Simulation summary

PBE run on monoclinic PdNiGeSi [Pm, monoclinic] finished: unit cell volume (Z = 2) = 116.3 Å³, volume per atom = 14.54 Å³
PET-OMat-S (machine-learned potential) run on V2N [P-3m1] finished: unit cell volume (Z = 1) = 31.75 Å³
LAK run on cubic ordered BaZr0.5Ti0.5O3 [Fm-3m, cubic] finished: unit-cell volume = 565.1 Å³, number of atoms in the cell = 40
r2SCAN run on tetragonal RuIn2 [P4/mmm, tetragonal] finished: unit cell volume (Z = 1) = 63.20 Å³, volume per atom = 21.07 Å³
PET-MAD-S 1.6 (machine-learned potential) run on monoclinic WMoO6 [P21, monoclinic] finished: cell volume = 219.0 Å³, number of formula units Z = 2, volume per atom = 13.69 Å³
PET-OMat-S (machine-learned potential) run on tetragonal BaFe2ZrO6 [P4/mmm, tetragonal] finished: unit-cell volume (Z = 1) = 120.8 Å³
r2SCAN run on monoclinic Sn5Ge7 [C2, monoclinic] finished: cell volume V (Z = 2) = 601.4 Å³
PBEsol run on Pd6Mg2B [Fm-3m] finished: unit cell volume = 513.8 Å³, number of atoms in the cell = 36
AM05 run on BaPtAl2 [R-3m] finished: volume of the conventional unit cell (hexagonal axes, 12 atoms) = 291.0 Å³
PBEsol run on trigonal Ta2Si3C5 [P3m1, trigonal] finished: unit-cell volume = 118.0 Å³, number of atoms in the cell = 10
PBEsol run on cubic YBi [Pm-3m, cubic] finished: cell volume V = 56.33 Å³, number of formula units Z = 1
PET-MAD-S 1.6+D3(BJ) (machine-learned potential) run on trigonal InGaP2 [P3m1, trigonal] finished: unit cell volume = 90.49 Å³, number of formula units Z = 1, volume per atom = 22.62 Å³